Computed values

Cu2ZrTe3 [C2/m] by r²SCAN + spin-orbit coupling (remark: The undoped crystal's own electrons and holes change the coefficient by 10 μV/K or more up to 10¹⁹ per cm³ at 300 K, up to 10²⁰ at 600 K and up to 10²⁰ at 900 K, and the second set's often at heavier doping and lower temperature too. Those values, of which some even have their sign reversed, hang on the overlap, and on giving electrons and holes the same relaxation time. r2SCAN can close a real gap. HSE06 gives these bands a gap of 0.19 eV) => undoped σ/τ along the least conducting axis at room temperature 1.5 ×10¹⁸ per Ω m s, undoped σ/τ along the least conducting axis at 600 K 2.5 ×10¹⁸ per Ω m s, undoped σ/τ along the least conducting axis at 900 K 3.7 ×10¹⁸ per Ω m s
IrBiAs [P2_1/c] by r²SCAN + spin-orbit coupling (remark: The undoped crystal's own electrons and holes change the coefficient by 10 μV/K or more up to 10¹⁸ per cm³ at 300 K, up to 10²⁰ at 600 K and up to 10²⁰ at 900 K, and the second set's often at heavier doping and lower temperature too. Those values hang on the gap, and on giving electrons and holes the same relaxation time. r2SCAN usually makes a gap too narrow. HSE06 gives these bands a gap of 0.35 eV) => intrinsic σ/τ along the most conductive axis at room temperature 0.21 ×10¹⁸ per Ω m s, intrinsic σ/τ along the most conductive axis at 600 K 2.1 ×10¹⁸ per Ω m s, intrinsic σ/τ along the most conductive axis at 900 K 6.1 ×10¹⁸ per Ω m s, σ/τ (no doping, second principal direction, T = 300 K) 0.15 ×10¹⁸ per Ω m s, σ/τ (no doping, second principal direction, T = 600 K) 1.9 ×10¹⁸ per Ω m s, σ/τ (no doping, second principal direction, T = 900 K) 5.5 ×10¹⁸ per Ω m s
ordered ZnSnAs1.5P0.5 [C2] by r²SCAN + spin-orbit coupling (remark: The undoped crystal's own electrons and holes change the coefficient by 10 μV/K or more up to 10¹⁸ per cm³ at 600 K and up to 10¹⁹ at 900 K, and the second set's often at heavier doping and lower temperature too. Those values hang on the gap, and on giving electrons and holes the same relaxation time. r2SCAN usually makes a gap too narrow. HSE06 gives these bands a gap of 0.95 eV) => undoped σ/τ along the least conducting axis at room temperature 2.8e-05 ×10¹⁸ per Ω m s, undoped σ/τ along the least conducting axis at 600 K 0.014 ×10¹⁸ per Ω m s, undoped σ/τ along the least conducting axis at 900 K 0.15 ×10¹⁸ per Ω m s
Ba2GaSnP [P21/m] by r²SCAN + spin-orbit coupling (remark: The undoped crystal's own electrons and holes change the coefficient by 10 μV/K or more up to 10¹⁹ per cm³ at 300 K, up to 10²⁰ at 600 K and up to 10²⁰ at 900 K, and the second set's often at heavier doping and lower temperature too. Those values hang on the gap, and on giving electrons and holes the same relaxation time. r2SCAN usually makes a gap too narrow. HSE06 gives these bands a gap of 0.25 eV) => undoped σ/τ along the least conducting axis at room temperature 0.31 ×10¹⁸ per Ω m s, undoped σ/τ along the least conducting axis at 600 K 1.2 ×10¹⁸ per Ω m s, undoped σ/τ along the least conducting axis at 900 K 2.2 ×10¹⁸ per Ω m s
MoTe2 [P-6m2] by r²SCAN + spin-orbit coupling (remark: The undoped crystal's own electrons and holes change the coefficient by 10 μV/K or more up to 10¹⁹ per cm³ at 900 K, and the second set's often at heavier doping and lower temperature too. Those values hang on the gap, and on giving electrons and holes the same relaxation time. r2SCAN usually makes a gap too narrow. HSE06 gives these bands a gap of 1.17 eV) => ratio of a-axis electrical conductivity to relaxation time at 600 K without doping 0.0021 ×10¹⁸ per Ω m s, ratio of a-axis electrical conductivity to relaxation time at 900 K without doping 0.077 ×10¹⁸ per Ω m s
413 MAX phase AlTi4N3 by r²SCAN + spin-orbit coupling (remark: The undoped crystal's own electrons and holes change the coefficient by 10 μV/K or more up to 10²¹ per cm³ at 300 K, up to 10²¹ at 600 K and up to 10²¹ at 900 K, and the second set's often at heavier doping and lower temperature too. Those values, of which some even have their sign reversed, hang on the overlap, and on giving electrons and holes the same relaxation time. r2SCAN can close a real gap. HSE06 gives these bands no gap) => undoped electrical conductivity over relaxation time at room temperature 56 ×10¹⁸ per Ω m s, undoped electrical conductivity over relaxation time at 600 K 66 ×10¹⁸ per Ω m s, undoped electrical conductivity over relaxation time at 900 K 77 ×10¹⁸ per Ω m s
hexagonal CdTe by HSE06 + spin-orbit coupling => undoped electrical conductivity over relaxation time at 900 K 0.0011 ×10¹⁸ per Ω m s
PtGeSe4 [C2/m] by r²SCAN + spin-orbit coupling (remark: The undoped crystal's own electrons and holes change the coefficient by 10 μV/K or more up to 10¹⁸ per cm³ at 600 K and up to 10¹⁹ at 900 K, and the second set's often at heavier doping and lower temperature too. Those values hang on the gap, and on giving electrons and holes the same relaxation time. r2SCAN usually makes a gap too narrow. HSE06 gives these bands a gap of 0.94 eV) => intrinsic σ/τ along the most conductive axis at 600 K 0.027 ×10¹⁸ per Ω m s, intrinsic σ/τ along the most conductive axis at 900 K 0.39 ×10¹⁸ per Ω m s, σ/τ (no doping, second principal direction, T = 600 K) 0.011 ×10¹⁸ per Ω m s, σ/τ (no doping, second principal direction, T = 900 K) 0.21 ×10¹⁸ per Ω m s, undoped σ/τ along the least conducting axis at 600 K 0.011 ×10¹⁸ per Ω m s, undoped σ/τ along the least conducting axis at 900 K 0.18 ×10¹⁸ per Ω m s
MgHg2Te3 [Cmc21] by r²SCAN + spin-orbit coupling (remark: The undoped crystal's own electrons and holes change the coefficient by 10 μV/K or more up to 10¹⁸ per cm³ at 600 K and up to 10¹⁹ at 900 K, and the second set's often at heavier doping and lower temperature too. Those values, of which some even have their sign reversed, hang on the gap, and on giving electrons and holes the same relaxation time. r2SCAN usually makes a gap too narrow. HSE06 gives these bands a gap of 0.83 eV) => ratio of a-axis electrical conductivity to relaxation time at room temperature without doping 3.1e-05 ×10¹⁸ per Ω m s, ratio of a-axis electrical conductivity to relaxation time at 600 K without doping 0.016 ×10¹⁸ per Ω m s, ratio of a-axis electrical conductivity to relaxation time at 900 K without doping 0.16 ×10¹⁸ per Ω m s, ratio of b-axis electrical conductivity to relaxation time at room temperature without doping 3.2e-05 ×10¹⁸ per Ω m s, ratio of b-axis electrical conductivity to relaxation time at 600 K without doping 0.016 ×10¹⁸ per Ω m s, ratio of b-axis electrical conductivity to relaxation time at 900 K without doping 0.16 ×10¹⁸ per Ω m s
AgBiZnO4 [Imma] by r²SCAN + spin-orbit coupling (remark: The undoped crystal's own electrons and holes change the coefficient by 10 μV/K or more up to 10²¹ per cm³ at 300 K, up to 10²¹ at 600 K and up to 10²¹ at 900 K, and the second set's often at heavier doping and lower temperature too. Those values, of which some even have their sign reversed, hang on the overlap, and on giving electrons and holes the same relaxation time. r2SCAN can close a real gap. HSE06 gives these bands a gap of 0.37 eV; The holes are so heavy that they may hop rather than move in bands, which the calculation assumes) => intrinsic c-axis conductivity per unit relaxation time (σc/τ) at room temperature 7.3 ×10¹⁸ per Ω m s, intrinsic c-axis conductivity per unit relaxation time (σc/τ) at T = 600 K 13 ×10¹⁸ per Ω m s, intrinsic c-axis conductivity per unit relaxation time (σc/τ) at T = 900 K 19 ×10¹⁸ per Ω m s
Cs2Te5 [Cmcm] by r²SCAN + spin-orbit coupling (remark: The undoped crystal's own electrons and holes change the coefficient by 10 μV/K or more up to 10¹⁸ per cm³ at 600 K and up to 10¹⁹ at 900 K, and the second set's often at heavier doping and lower temperature too. Those values, of which some even have their sign reversed, hang on the gap, and on giving electrons and holes the same relaxation time. r2SCAN usually makes a gap too narrow. HSE06 gives these bands a gap of 0.83 eV) => undoped electrical conductivity over relaxation time at room temperature 0.00014 ×10¹⁸ per Ω m s, undoped electrical conductivity over relaxation time at 600 K 0.046 ×10¹⁸ per Ω m s, undoped electrical conductivity over relaxation time at 900 K 0.43 ×10¹⁸ per Ω m s
orthorhombic SiAs2 [Pbam] by HSE06 + spin-orbit coupling => ratio of a-axis electrical conductivity to relaxation time at 900 K without doping 0.00063 ×10¹⁸ per Ω m s, ratio of b-axis electrical conductivity to relaxation time at 900 K without doping 0.00039 ×10¹⁸ per Ω m s, intrinsic c-axis conductivity per unit relaxation time (σc/τ) at T = 900 K 0.0013 ×10¹⁸ per Ω m s
costibite CoSbS by HSE06 + spin-orbit coupling => intrinsic c-axis conductivity per unit relaxation time (σc/τ) at room temperature 1.7e-05 ×10¹⁸ per Ω m s, intrinsic c-axis conductivity per unit relaxation time (σc/τ) at T = 600 K 0.016 ×10¹⁸ per Ω m s, intrinsic c-axis conductivity per unit relaxation time (σc/τ) at T = 900 K 0.23 ×10¹⁸ per Ω m s
Cu2MgO4 [I4_1/a] by r²SCAN + spin-orbit coupling (remark: The undoped crystal's own electrons and holes change the coefficient by 10 μV/K or more up to 10¹⁸ per cm³ at 600 K and up to 10¹⁹ at 900 K, and the second set's often at heavier doping and lower temperature too. Those values, of which some even have their sign reversed, hang on the gap, and on giving electrons and holes the same relaxation time. r2SCAN usually makes a gap too narrow; The holes are so heavy that they may hop rather than move in bands, which the calculation assumes) => ratio of a-axis electrical conductivity to relaxation time at 600 K without doping 0.0022 ×10¹⁸ per Ω m s, ratio of a-axis electrical conductivity to relaxation time at 900 K without doping 0.069 ×10¹⁸ per Ω m s, intrinsic c-axis conductivity per unit relaxation time (σc/τ) at T = 600 K 0.0012 ×10¹⁸ per Ω m s, intrinsic c-axis conductivity per unit relaxation time (σc/τ) at T = 900 K 0.041 ×10¹⁸ per Ω m s
ordered Ba2SiTe2.5Se1.5 [P1] by r²SCAN + spin-orbit coupling => intrinsic σ/τ along the most conductive axis at 900 K 0.00031 ×10¹⁸ per Ω m s, σ/τ (no doping, second principal direction, T = 900 K) 0.00028 ×10¹⁸ per Ω m s, undoped σ/τ along the least conducting axis at 900 K 6.9e-05 ×10¹⁸ per Ω m s
CuScSb2S5 [Cmc21] by r²SCAN + spin-orbit coupling (remark: The undoped crystal's own electrons and holes change the coefficient by 10 μV/K or more up to 10¹⁸ per cm³ at 900 K, and the second set's often at heavier doping and lower temperature too. Those values hang on the gap, and on giving electrons and holes the same relaxation time. r2SCAN usually makes a gap too narrow. HSE06 gives these bands a gap of 1.53 eV) => undoped electrical conductivity over relaxation time at 600 K 0.00049 ×10¹⁸ per Ω m s, undoped electrical conductivity over relaxation time at 900 K 0.020 ×10¹⁸ per Ω m s
cubic perovskite RbHgF3 by r²SCAN + spin-orbit coupling (remark: The undoped crystal's own electrons and holes change the coefficient by 10 μV/K or more up to 10¹⁸ per cm³ at 900 K, and the second set's often at heavier doping and lower temperature too. Those values hang on the gap, and on giving electrons and holes the same relaxation time. r2SCAN usually makes a gap too narrow. HSE06 gives these bands a gap of 2.21 eV) => undoped electrical conductivity over relaxation time at 600 K 0.00065 ×10¹⁸ per Ω m s, undoped electrical conductivity over relaxation time at 900 K 0.028 ×10¹⁸ per Ω m s
YCu2ScTe4 [P2/m] by r²SCAN + spin-orbit coupling (remark: The undoped crystal's own electrons and holes change the coefficient by 10 μV/K or more up to 10¹⁸ per cm³ at 300 K, up to 10¹⁹ at 600 K and up to 10²⁰ at 900 K, and the second set's often at heavier doping and lower temperature too. Those values hang on the gap, and on giving electrons and holes the same relaxation time. r2SCAN usually makes a gap too narrow. HSE06 gives these bands a gap of 0.49 eV) => undoped electrical conductivity over relaxation time at room temperature 0.070 ×10¹⁸ per Ω m s, undoped electrical conductivity over relaxation time at 600 K 0.69 ×10¹⁸ per Ω m s, undoped electrical conductivity over relaxation time at 900 K 2.0 ×10¹⁸ per Ω m s
Ca5Ga2As6 [Pbam] by r²SCAN + spin-orbit coupling (remark: The undoped crystal's own electrons and holes change the coefficient by 10 μV/K or more up to 10¹⁹ per cm³ at 600 K and up to 10²⁰ at 900 K, and the second set's often at heavier doping and lower temperature too. Those values, of which some even have their sign reversed, hang on the gap, and on giving electrons and holes the same relaxation time. r2SCAN usually makes a gap too narrow. HSE06 gives these bands a gap of 0.69 eV) => undoped electrical conductivity over relaxation time at room temperature 0.0027 ×10¹⁸ per Ω m s, undoped electrical conductivity over relaxation time at 600 K 0.26 ×10¹⁸ per Ω m s, undoped electrical conductivity over relaxation time at 900 K 1.4 ×10¹⁸ per Ω m s
TiSe3 [P21/m] by HSE06 + spin-orbit coupling => undoped electrical conductivity over relaxation time at room temperature 0.00050 ×10¹⁸ per Ω m s, undoped electrical conductivity over relaxation time at 600 K 0.13 ×10¹⁸ per Ω m s
Sr2ZnP2 [Cmc2_1] by HSE06 + spin-orbit coupling => ratio of a-axis electrical conductivity to relaxation time at 900 K without doping 0.00083 ×10¹⁸ per Ω m s, ratio of b-axis electrical conductivity to relaxation time at 900 K without doping 0.00015 ×10¹⁸ per Ω m s, intrinsic c-axis conductivity per unit relaxation time (σc/τ) at T = 900 K 0.00028 ×10¹⁸ per Ω m s
Ag6GeO4(SO4) [I4_1/amd] by r²SCAN + spin-orbit coupling (remark: The undoped crystal's own electrons and holes change the coefficient by 10 μV/K or more up to 10²⁰ per cm³ at 300 K, up to 10²⁰ at 600 K and up to 10²¹ at 900 K, and the second set's often at heavier doping and lower temperature too. Those values, of which some even have their sign reversed, hang on the gap, and on giving electrons and holes the same relaxation time. r2SCAN can close a real gap. HSE06 gives these bands a gap of 0.78 eV) => undoped electrical conductivity over relaxation time at room temperature 1.2 ×10¹⁸ per Ω m s, undoped electrical conductivity over relaxation time at 600 K 3.2 ×10¹⁸ per Ω m s, undoped electrical conductivity over relaxation time at 900 K 5.7 ×10¹⁸ per Ω m s
NbGa3 [I4/mmm] by r²SCAN + spin-orbit coupling (remark: The undoped crystal's own electrons and holes change the coefficient by 10 μV/K or more up to 10²¹ per cm³ at 300 K, up to 10²¹ at 600 K and up to 10²¹ at 900 K, and the second set's often at heavier doping and lower temperature too. Those values, of which some even have their sign reversed, hang on the overlap, and on giving electrons and holes the same relaxation time. HSE06 gives these bands no gap) => ratio of a-axis electrical conductivity to relaxation time at room temperature without doping 82 ×10¹⁸ per Ω m s, ratio of a-axis electrical conductivity to relaxation time at 600 K without doping 83 ×10¹⁸ per Ω m s, ratio of a-axis electrical conductivity to relaxation time at 900 K without doping 85 ×10¹⁸ per Ω m s, intrinsic c-axis conductivity per unit relaxation time (σc/τ) at room temperature 82 ×10¹⁸ per Ω m s, intrinsic c-axis conductivity per unit relaxation time (σc/τ) at T = 600 K 90 ×10¹⁸ per Ω m s, intrinsic c-axis conductivity per unit relaxation time (σc/τ) at T = 900 K 100 ×10¹⁸ per Ω m s
chalcopyrite BeSiAs2 [I-42d] by HSE06 + spin-orbit coupling => ratio of a-axis electrical conductivity to relaxation time at 900 K without doping 0.00067 ×10¹⁸ per Ω m s, intrinsic c-axis conductivity per unit relaxation time (σc/τ) at T = 900 K 0.00067 ×10¹⁸ per Ω m s
Ca4Ni3C5 [C2/m] by HSE06 + spin-orbit coupling => intrinsic σ/τ along the most conductive axis at room temperature 80 ×10¹⁸ per Ω m s, intrinsic σ/τ along the most conductive axis at 600 K 80 ×10¹⁸ per Ω m s, intrinsic σ/τ along the most conductive axis at 900 K 82 ×10¹⁸ per Ω m s, σ/τ (no doping, second principal direction, T = 300 K) 39 ×10¹⁸ per Ω m s, σ/τ (no doping, second principal direction, T = 600 K) 40 ×10¹⁸ per Ω m s, σ/τ (no doping, second principal direction, T = 900 K) 42 ×10¹⁸ per Ω m s
ordered CdTe0.25Se0.75 [R3m] by r²SCAN + spin-orbit coupling (remark: The undoped crystal's own electrons and holes change the coefficient by 10 μV/K or more up to 10¹⁹ per cm³ at 600 K and up to 10¹⁹ at 900 K, and the second set's often at heavier doping and lower temperature too. Those values, of which some even have their sign reversed, hang on the gap, and on giving electrons and holes the same relaxation time. r2SCAN usually makes a gap too narrow. HSE06 gives these bands a gap of 0.63 eV) => undoped electrical conductivity over relaxation time at room temperature 0.0061 ×10¹⁸ per Ω m s, undoped electrical conductivity over relaxation time at 600 K 0.19 ×10¹⁸ per Ω m s, undoped electrical conductivity over relaxation time at 900 K 0.70 ×10¹⁸ per Ω m s
ordered Mg0.5Hg0.5Se [P3m1] by r²SCAN + spin-orbit coupling (remark: The undoped crystal's own electrons and holes change the coefficient by 10 μV/K or more up to 10¹⁸ per cm³ at 600 K and up to 10¹⁹ at 900 K, and the second set's often at heavier doping and lower temperature too. Those values, of which some even have their sign reversed, hang on the gap, and on giving electrons and holes the same relaxation time. r2SCAN usually makes a gap too narrow. HSE06 gives these bands a gap of 1.03 eV) => ratio of a-axis electrical conductivity to relaxation time at 600 K without doping 0.010 ×10¹⁸ per Ω m s, ratio of a-axis electrical conductivity to relaxation time at 900 K without doping 0.14 ×10¹⁸ per Ω m s, intrinsic c-axis conductivity per unit relaxation time (σc/τ) at T = 600 K 0.0063 ×10¹⁸ per Ω m s, intrinsic c-axis conductivity per unit relaxation time (σc/τ) at T = 900 K 0.088 ×10¹⁸ per Ω m s
Cu2HgGeTeSe3 [Cm] by r²SCAN + spin-orbit coupling (remark: The undoped crystal's own electrons and holes change the coefficient by 10 μV/K or more up to 10¹⁹ per cm³ at 300 K, up to 10²⁰ at 600 K and up to 10²⁰ at 900 K, and the second set's often at heavier doping and lower temperature too. Those values, of which some even have their sign reversed, hang on the overlap, and on giving electrons and holes the same relaxation time. r2SCAN can close a real gap. HSE06 gives these bands a gap of 0.38 eV) => intrinsic σ/τ along the most conductive axis at room temperature 1.7 ×10¹⁸ per Ω m s, intrinsic σ/τ along the most conductive axis at 600 K 4.3 ×10¹⁸ per Ω m s, intrinsic σ/τ along the most conductive axis at 900 K 8.1 ×10¹⁸ per Ω m s, σ/τ (no doping, second principal direction, T = 300 K) 1.5 ×10¹⁸ per Ω m s, σ/τ (no doping, second principal direction, T = 600 K) 3.4 ×10¹⁸ per Ω m s, σ/τ (no doping, second principal direction, T = 900 K) 6.2 ×10¹⁸ per Ω m s
Sr4Sn4O11 [Pm] by r²SCAN + spin-orbit coupling (remark: The undoped crystal's own electrons and holes change the coefficient by 10 μV/K or more up to 10¹⁹ per cm³ at 600 K and up to 10²⁰ at 900 K, and the second set's often at heavier doping and lower temperature too. Those values, of which some even have their sign reversed, hang on the gap, and on giving electrons and holes the same relaxation time. r2SCAN usually makes a gap too narrow. HSE06 gives these bands a gap of 0.64 eV) => intrinsic σ/τ along the most conductive axis at room temperature 0.0059 ×10¹⁸ per Ω m s, intrinsic σ/τ along the most conductive axis at 600 K 0.30 ×10¹⁸ per Ω m s, intrinsic σ/τ along the most conductive axis at 900 K 1.3 ×10¹⁸ per Ω m s, σ/τ (no doping, second principal direction, T = 300 K) 0.0040 ×10¹⁸ per Ω m s, σ/τ (no doping, second principal direction, T = 600 K) 0.21 ×10¹⁸ per Ω m s, σ/τ (no doping, second principal direction, T = 900 K) 0.99 ×10¹⁸ per Ω m s
AgGeSiP3 [Cm] by HSE06 + spin-orbit coupling => intrinsic σ/τ along the most conductive axis at room temperature 0.011 ×10¹⁸ per Ω m s, intrinsic σ/τ along the most conductive axis at 600 K 0.77 ×10¹⁸ per Ω m s, intrinsic σ/τ along the most conductive axis at 900 K 4.2 ×10¹⁸ per Ω m s, σ/τ (no doping, second principal direction, T = 300 K) 0.0031 ×10¹⁸ per Ω m s, σ/τ (no doping, second principal direction, T = 600 K) 0.16 ×10¹⁸ per Ω m s, σ/τ (no doping, second principal direction, T = 900 K) 0.70 ×10¹⁸ per Ω m s
CaCu4As2 [R-3m] by HSE06 + spin-orbit coupling => ratio of a-axis electrical conductivity to relaxation time at room temperature without doping 200 ×10¹⁸ per Ω m s, ratio of a-axis electrical conductivity to relaxation time at 600 K without doping 190 ×10¹⁸ per Ω m s, ratio of a-axis electrical conductivity to relaxation time at 900 K without doping 190 ×10¹⁸ per Ω m s, intrinsic c-axis conductivity per unit relaxation time (σc/τ) at room temperature 140 ×10¹⁸ per Ω m s, intrinsic c-axis conductivity per unit relaxation time (σc/τ) at T = 600 K 140 ×10¹⁸ per Ω m s, intrinsic c-axis conductivity per unit relaxation time (σc/τ) at T = 900 K 140 ×10¹⁸ per Ω m s
WMoSeS3 [P3m1] by r²SCAN + spin-orbit coupling (remark: The undoped crystal's own electrons and holes change the coefficient by 10 μV/K or more up to 10¹⁹ per cm³ at 900 K, and the second set's often at heavier doping and lower temperature too. Those values hang on the gap, and on giving electrons and holes the same relaxation time. r2SCAN usually makes a gap too narrow. HSE06 gives these bands a gap of 1.08 eV) => undoped electrical conductivity over relaxation time at 600 K 0.0027 ×10¹⁸ per Ω m s, undoped electrical conductivity over relaxation time at 900 K 0.054 ×10¹⁸ per Ω m s